DFT results

rhombohedral PtTe [R-3m, #166] by r²SCAN => plasma energy 5.9 eV, root mean square Fermi speed 0.83 ×10⁶ m/s, states of both spins at Fermi level 0.45 per eV per atom, electron phonon coupling lambda 0.42, transport electron phonon coupling 0.39, phonon energy below which half of the transport coupling lies 9.4 meV
Cu2ZrIn [Fm-3m] by r²SCAN => plasma energy 5.2 eV, root mean square Fermi speed 0.73 ×10⁶ m/s, coupling weighted logarithmic mean phonon energy 13 meV, coupling weighted root mean square phonon energy 15 meV, lambda times mean square phonon energy 74 meV², phonon energy below which half of lambda lies 12 meV
Heusler YPd2In by r²SCAN => plasma energy 5.9 eV, root mean square Fermi speed 0.73 ×10⁶ m/s, states of both spins at Fermi level 0.48 per eV per atom, electron phonon coupling lambda 0.62, transport electron phonon coupling 0.69, phonon energy below which half of the transport coupling lies 6.3 meV
tetragonal CoNi2ZnN [P4/mmm, #123] by GGA-PBEsol => plasma energy (carriers by spin, majority) 2.6 eV, states at Fermi level (carriers by spin, majority) 0.21 per eV per atom, electron phonon coupling lambda (carriers by spin, majority) 0.69, transport electron phonon coupling (carriers by spin, majority) 0.57, plasma energy (carriers by spin, minority) 1.9 eV, states at Fermi level (carriers by spin, minority) 0.45 per eV per atom
La4Pd3Ag [Pmm2] by r²SCAN => plasma energy 4.2 eV, root mean square Fermi speed 0.47 ×10⁶ m/s, states of both spins at Fermi level 0.81 per eV per atom, electron phonon coupling lambda 0.55, transport electron phonon coupling 0.54, phonon energy below which half of the transport coupling lies 8.0 meV
Pt2Mo-type VNi2 by r²SCAN => plasma energy (a) 7.0 eV, plasma energy (b) 5.4 eV, plasma energy (c) 3.2 eV
orthorhombic Sc3Se4 [Cmmm, #65] by r²SCAN => plasma energy (a) 3.5 eV, plasma energy (b) 3.1 eV, plasma energy (c) 3.6 eV
BaCu8As4 [I4/m] by GGA-PBEsol => plasma energy 3.4 eV, root mean square Fermi speed 0.46 ×10⁶ m/s, states of both spins at Fermi level 0.33 per eV per atom, electron phonon coupling lambda 0.33, transport electron phonon coupling 0.34, phonon energy below which half of the transport coupling lies 13 meV
omega-zirconium [P6/mmm, #191] by r²SCAN => plasma energy 4.0 eV, root mean square Fermi speed 0.41 ×10⁶ m/s, coupling weighted logarithmic mean phonon energy 15 meV, coupling weighted root mean square phonon energy 16 meV, lambda times mean square phonon energy 150 meV², phonon energy below which half of lambda lies 15 meV
HfTi2N3 [Immm] by r²SCAN => plasma energy 7.0 eV, root mean square Fermi speed 0.70 ×10⁶ m/s, states of both spins at Fermi level 0.40 per eV per atom, electron phonon coupling lambda 0.81, transport electron phonon coupling 1.10, phonon energy below which half of the transport coupling lies 24 meV
hexagonal LaRu3B2 [P6/mmm, #191] by r²SCAN => plasma energy 4.5 eV, root mean square Fermi speed 0.42 ×10⁶ m/s, coupling weighted logarithmic mean phonon energy 14 meV, coupling weighted root mean square phonon energy 24 meV, lambda times mean square phonon energy 410 meV², phonon energy below which half of lambda lies 15 meV
tetragonal titanium diantimonide [I4/mcm, #140] by r²SCAN => plasma energy 1.6 eV, root mean square Fermi speed 0.38 ×10⁶ m/s, states of both spins at Fermi level 0.15 per eV per atom, electron phonon coupling lambda 0.10, transport electron phonon coupling 0.10, phonon energy below which half of the transport coupling lies 14 meV
tetragonal HfTiN2 [I4_1/amd, #141] by r²SCAN => plasma energy 7.3 eV, root mean square Fermi speed 0.76 ×10⁶ m/s, coupling weighted logarithmic mean phonon energy 24 meV, coupling weighted root mean square phonon energy 34 meV, lambda times mean square phonon energy 1100 meV², phonon energy below which half of lambda lies 22 meV
tetragonal ThIrSi3 [I4mm, #107] by r²SCAN => plasma energy 3.8 eV, root mean square Fermi speed 0.52 ×10⁶ m/s, coupling weighted logarithmic mean phonon energy 17 meV, coupling weighted root mean square phonon energy 24 meV, lambda times mean square phonon energy 310 meV², phonon energy below which half of lambda lies 17 meV
YPtSn [P-62m] by PBEsol + spin-orbit coupling => plasma energy 2.8 eV, root mean square Fermi speed 0.45 ×10⁶ m/s, coupling weighted logarithmic mean phonon energy 10 meV, coupling weighted root mean square phonon energy 13 meV, lambda times mean square phonon energy 34 meV², phonon energy below which half of lambda lies 10 meV
D019 Ti3Ga by r²SCAN => plasma energy 2.5 eV, root mean square Fermi speed 0.27 ×10⁶ m/s, coupling weighted logarithmic mean phonon energy 22 meV, coupling weighted root mean square phonon energy 25 meV, lambda times mean square phonon energy 170 meV², phonon energy below which half of lambda lies 25 meV
hexagonal Ti5Si3O [P6_3/mcm, #193] by r²SCAN => plasma energy 2.6 eV, root mean square Fermi speed 0.28 ×10⁶ m/s, states of both spins at Fermi level 0.45 per eV per atom, electron phonon coupling lambda 0.28, transport electron phonon coupling 0.29, phonon energy below which half of the transport coupling lies 27 meV
Co2Pt3Cu [P4/mmm] by GGA-PBEsol => plasma energy (carriers by spin, majority) 5.2 eV, states at Fermi level (carriers by spin, majority) 0.21 per eV per atom, electron phonon coupling lambda (carriers by spin, majority) 0.15, transport electron phonon coupling (carriers by spin, majority) 0.14, plasma energy (carriers by spin, minority) 3.4 eV, states at Fermi level (carriers by spin, minority) 0.61 per eV per atom
orthorhombic lanthanum monogermanide [Cmcm, #63] by r²SCAN => plasma energy 3.0 eV, root mean square Fermi speed 0.38 ×10⁶ m/s, states of both spins at Fermi level 0.62 per eV per atom, electron phonon coupling lambda 0.48, transport electron phonon coupling 0.50, phonon energy below which half of the transport coupling lies 13 meV
cubic Pt7Sb [Fm-3m, #225] by PBEsol + spin-orbit coupling => plasma energy 3.2 eV, root mean square Fermi speed 0.23 ×10⁶ m/s, states of both spins at Fermi level 1.13 per eV per atom, electron phonon coupling lambda 0.46, transport electron phonon coupling 0.48, phonon energy below which half of the transport coupling lies 9.9 meV
ScZr3Sn2C2 [P3m1] by PBEsol + spin-orbit coupling => plasma energy 4.0 eV, root mean square Fermi speed 0.54 ×10⁶ m/s, coupling weighted logarithmic mean phonon energy 21 meV, coupling weighted root mean square phonon energy 32 meV, lambda times mean square phonon energy 310 meV², phonon energy below which half of lambda lies 22 meV
YRh3Si2 [Imma] by r²SCAN => plasma energy 2.7 eV, root mean square Fermi speed 0.54 ×10⁶ m/s, states of both spins at Fermi level 0.15 per eV per atom, electron phonon coupling lambda 0.16, transport electron phonon coupling 0.16, phonon energy below which half of the transport coupling lies 14 meV
NdIrIn2 [Cmcm] by r²SCAN => plasma energy 4.0 eV, root mean square Fermi speed 0.48 ×10⁶ m/s, states of both spins at Fermi level 0.60 per eV per atom, electron phonon coupling lambda 0.53, transport electron phonon coupling 0.54, phonon energy below which half of the transport coupling lies 9.3 meV